crystal, symmetry, theory, result
PPtSc, Pnma, r²SCAN, cell volume V 189.5 Å³; number of atoms in the cell 12
GeHfS8Si2, P3m1, PBE, unit cell volume 507.1 Å³; number of atoms in the cell 12; volume per atom 42.26 Å³
Al3GaO6, Cm, SevenNet-l3i5 (machine-learned potential), conventional cell volume 200.5 Å³; number of formula units Z 2; volume per atom 10.02 Å³
Pd3W, I4/mmm, HISS, unit cell volume (Z = 2) 116.2 Å³
Cu2RuZr3, P4/mmm, r²SCAN, cell volume (Z = 1) 104.0 Å³
NiCuAl, P3m1, PET-OMat-S (machine-learned potential), unit cell volume (Z = 1) 37.32 Å³
ordered CdTe0.5Se0.5, P-4m2, PBEsol, volume of the unit cell (4 atoms) 124.6 Å³; volume per atom 31.14 Å³
ordered Sn0.5Si0.5O2, P2, rigid-ion Morse (force field), volume of the unit cell (18 atoms) 288.7 Å³; volume per atom 16.04 Å³